At the r2SCAN level, LuSnF7 (space group P21/c) shows a conventional cell volume (Z = 4) of 506.2 Å³. At the r2SCAN level, Ca₃Ag₃Sn (space group C2/m) shows a unit cell volume (28 atoms) of 742.6 Å³. According to optB86b-vdW, HfW2O8 (space group P-3m1) has a unit cell volume of 176.8 Å³, a number of formula units Z of 1 and a volume per atom of 16.07 Å³. At the PBEsol level, Rb₃Ag₃Sb₂ (space group R3̄m) shows a volume of the conventional unit cell (hexagonal axes, 24 atoms) of 780.5 Å³ and a volume per atom of 32.52 Å³. According to PET-OMAD-S (machine-learned potential), V₁₀CuAu (space group C2/m) has a unit cell volume (Z = 2) of 314.9 Å³. At the r2SCAN level, Sr₃Sc₂P₄ (space group Pnma) shows a unit-cell volume of 1002 Å³, a number of atoms in the cell of 36 and a volume per atom of 27.84 Å³. According to PET-OMAD-S (machine-learned potential), SeO₂ (space group Fdd2) has a conventional cell volume (24 atoms) of 333.5 Å³ and a volume per atom of 13.89 Å³. At the HSE06 level, CaGa₂S₄ (space group P2₁/c) shows a unit cell volume of 1288 Å³, a number of atoms in the cell of 56 and a volume per atom of 23.00 Å³.